Simulation summary

NbSi (space group Cmcm), temperature: 300; self-consistent phonons (a learned potential corrected by r2SCAN, on DFT's structure as the potential relaxed it when warm); vibrational entropy at 300 K by SCPH in a potential corrected to r2SCAN: 48.2 J/(mol K); temperature from which it is stable by SCPH in a potential corrected to r2SCAN: 0.0 K; anharmonicity σ, without zero-point motion, at 300 K by SCPH in a potential corrected to r2SCAN: 0.33
Ge4 P1 Sb1 Te4 (space group R3m), temperature: 300; self-consistent phonons (a learned potential corrected by r2SCAN+rVV10, on DFT's structure as the potential relaxed it when warm); vibrational entropy at 300 K by SCPH in a potential corrected to r2SCAN: 426 J/(mol K); temperature from which it is stable by SCPH in a potential corrected to r2SCAN: 0.0 K